[PBEsol] KAuSe in Cmcm: unit cell volume (Z = 4) = 349.9 Å³